Calculated properties

Within r2SCAN+rVV10 with HSE06 band edges, hydrogen at an interstitial site in zirconium disulphide in #186 (in the growth that favours it most) (remark: further charges may be stable) is found to have a formation energy with Fermi level at valence band top (charge +1) of -0.15 eV and a formation energy with Fermi level at valence band top (charge -1) of 3.24 eV.
A hafnium-for-titanium substitution in SnB2TiO6 in #148 (1 in 4) was studied in PBEsol, where its substitution energy equals -1.15 eV.
double perovskite Ca2ScNbO6 (at 600 K) was studied in r²SCAN, where its median free path (heat carriers) equals 12 nm, its median speed (heat carriers) equals 3.8 km/s and its median lifetime (heat carriers) equals 2.5 ps.
PbRhF6 in #148 was studied in HSE06, where its net moment equals 0.12 μB/atom.